Calculated properties

r2SCAN predicts that Al9Rh2 in #14 has a G-modulus of 73.6 GPa, a Young's modulus E of 182 GPa, a Poisson ratio of 0.24, a density of 4.25 g/cm3, a bulk modulus of elasticity of 114 GPa and a universal anisotropy index A^U of 0.18.

r2SCAN gives CoNi2Sc4 in #166 a G-modulus of 43.1 GPa, a Young's modulus E of 111 GPa, a Poisson ratio of 0.29, a density of 4.86 g/cm3, a bulk modulus of elasticity of 88.4 GPa and a universal anisotropy index A^U of 1.1.

r2SCAN predicts that Al5Rh4Ti in #123 has a G-modulus of 103 GPa, a Young's modulus E of 259 GPa, a Poisson ratio of 0.26, a density of 7.15 g/cm3, a bulk modulus of elasticity of 178 GPa and a universal anisotropy index A^U of 0.38.

r2SCAN gives ScAsTe in P4/nmm a G-modulus of 38 GPa and a Young's modulus E of 96 GPa.